Crystal  Symmetry  System  Functional  Remark  Result
CrFe2P4Ru  Pm  -  PBEsol+DMFT  -  largest lasting moment of a d shell in the paramagnet 0.903 μB; largest instantaneous moment of a d shell 2.095 μB; mass enhancement of the quasiparticles 1.751
Ir2NiZn8  Immm  -  DFT-r2SCAN  -  resistivity times mean free path along worst axis 32.4 ×10⁻¹⁶ Ω m²
tetragonal lanthanum oxychloride (001)/cubic iridium (100) junction  -  -  r²SCAN+rVV10  an idealized interface; this method failed its lab check  inverse interface capacitance with frozen ions -1.3 m²/F; added equivalent oxide thickness with frozen ions -0.4 Å
HgMg2S3  Fdd2  mobile electrons  HSE06+SOC  -  Seebeck coefficient at 300 K (doping 1e+18 per cm³) -319 μV/K; Seebeck coefficient at 300 K (doping 1e+19 per cm³) -141 μV/K; Seebeck coefficient at 300 K (doping 1e+20 per cm³) -38 μV/K